According to TASK, Be4Zn2Se5Te [P3m1] (+1% biaxial strain in the (0001) plane, other dimensions held) has a computed electronic band gap of 3.19 eV. According to r²SCAN, AgCu2TaS4 [P-42m, tetragonal] has a maximum longitudinal piezoelectric stress coefficient of 0.07 C m⁻², a highest longitudinal piezoelectric charge constant d of 2.4 pC/N, a max. shear d coefficient of 4.7 pC/N, a hydrostatic d coefficient magnitude of 0.0 pC/N, a maximum longitudinal piezoelectric voltage coefficient of 46.9 mV m/N and a maximum thickness-mode electromechanical coupling coefficient k_t² of 0.2 %. At the r²SCAN level, LiZnPS4 [I-4, tetragonal] shows a phonon free energy F_ph(50 K) of 50 meV/atom, a phonon free energy F_ph(100 K) of 47 meV/atom, a phonon free energy F_ph(200 K) of 33 meV/atom, a phonon free energy F_ph(298 K) of 11 meV/atom, a phonon free energy F_ph(600 K) of -98 meV/atom and a phonon free energy F_ph(1000 K) of -299 meV/atom. According to r²SCAN, Rb3K2AtO6 [C2/m, monoclinic] has a K-site V_zz of 4.66 ×10²¹ V/m², an electric field gradient asymmetry η at the potassium nucleus of 0.08, a K quadrupolar coupling constant C_Q (absolute value) of 6.79 MHz, a highest ν_NQR(K) of 3.40 MHz, an At-site V_zz of -1.14 ×10²¹ V/m² and an electric field gradient asymmetry η at the astatine nucleus of 0.61. According to r2SCAN+U, NiSc2O5 [P2_1/m, monoclinic] has a formation energy of -2.51 eV atom⁻¹. According to r2SCAN+U, Mn3Cr2V(PO4)6 [P1, triclinic] has an effective hole mass 11° away from the [10−1] direction of 14 m_0 and an effective hole mass 9° away from the [1−11] direction of 42 m_0. According to HSE06 with r2SCAN's spin-orbit shift, a WSe2/GaS heterobilayer has a computed E_g(GaS) of 3.30 eV and a computed E_g(WSe2) of 1.72 eV. At the r²SCAN level, BaLaAlO4 [P2_12_12_1, orthorhombic] shows a specific isochoric heat capacity c_v at T = 298 K of 0.377 kJ/(kg K). According to r²SCAN, Na6Hg3F14 [P3, trigonal] has a ⟨q_Bader⟩(Na) of 0.91 e, a ⟨q_Bader⟩(Hg) of 1.42 e and a ⟨q_Bader⟩(F) of -0.69 e. According to HSE, Zr4AlAs [P4/mcc, tetragonal] (remark: doubtful: it includes the strain energy of another functional's geometry) has a formation energy of -0.75 eV atom⁻¹. At the HSE level, Mg replacing Sc (Mg_{Sc}) in CsScMo2O8 [P-3m1, trigonal] (remark: further charges may be stable) shows a (1+/0) defect level above the top of the valence band of 0.37 eV, a (1+/0) defect level below the bottom of the conduction band of 4.84 eV, a (0/1-) defect level above the top of the valence band of 0.76 eV and a (0/1-) defect level below the bottom of the conduction band of 4.44 eV. According to r2SCAN+U, a neutral O vacancy (Vac_{O}) in TiVO4 [C2/m, monoclinic] (site 4i at 0.13 0 0.51, O-rich) has a net moment change of 2 μB. At the r²SCAN level, AgGa3As2Se2 [P-4m2] shows a d_NN(Ga–As) of 2.44 Å, a d_NN(Ga–Se) of 2.45 Å and a d_NN(Ag–Se) of 2.65 Å. At the r2SCAN and HSE06 level, CuAlCr4S8 [F-43m, cubic] shows a square of the largest thickness-shear coupling factor k of 0.0 %, a highest e_31,f under substrate clamping of 0.01 C m⁻² and a maximum thin-film energy harvesting figure of merit of 0 GPa. At the r2SCAN+U level, UNpO4 [R-3m, rhombohedral] shows a m_n* parallel to the (001) plane of 3.0 m_0 and an electron effective mass m_e* along the c direction of 11 m_0. At the r²SCAN level, YMoGe [P4/nmm, tetragonal] shows a mean density of states in a window of roughly ±0.2 eV centred on E_F of 0.581 states/eV per atom, a spin polarization near the Fermi level of -47.29 % and a maximum local spin moment of 0.173 μB. According to SevenNet-l3i5 (machine-learned potential), PtAu3 [C2/m, monoclinic] (-2.4% biaxial strain in the (001) plane) has a softest optical mode frequency at q = 0 (negative if unstable) of 54.65 1/cm. At the r²SCAN level, Y4NiGa [P2_1/m, monoclinic] shows an avg. Bader vol. (Y) of 21.4 Å³, an avg. Bader vol. (Ni) of 33.4 Å³ and an avg. Bader vol. (Ga) of 38.2 Å³. At the HSE level, AgAuF2 [R-3m, rhombohedral] shows a computed electronic band gap of 0.44 eV. According to r2SCAN+U+rVV10, Rb3CoCl5 [I4/mcm, tetragonal] has a total magnetic moment per atom of 0.00 μB/atom. According to r²SCAN, Ni5CuGe3 [P63/mcm] has a Cu-site V_zz of -1.77 ×10²¹ V/m², an electric field gradient asymmetry η at the copper nucleus of 0.00, a Cu quadrupolar coupling constant C_Q (absolute value) of 9.40 MHz, a highest ν_NQR(Cu) of 4.70 MHz, a Ge-site V_zz of 7.87 ×10²¹ V/m² and an electric field gradient asymmetry η at the germanium nucleus of 0.16. At the PET-OMat-S (machine-learned potential) level, the (100) surface of YMn2Ge2 [I4/mmm] (7.8 Å film) shows a specific surface energy of 1.56 J/m2. According to r2SCAN with HSE06 band edges, F replacing O (F_{O}) in SrCrO4 [I4_1/a, tetragonal] (in the growth that favours it most) (remark: further charges may be stable) has a formation energy with the Fermi level at midgap of 0.71 eV. According to r²SCAN, the 99Ru Mössbauer spectrum of CoRuP4 [P2/m, monoclinic] has a Ru isomer shift relative to Ru metal of -0.22 mm/s, a Ru quadrupole interaction eQV_zz of 1.33 mm/s, a Ru-site V_zz of 17.2 ×10²¹ V/m² and an electric field gradient asymmetry η at the ruthenium nucleus of 0.91.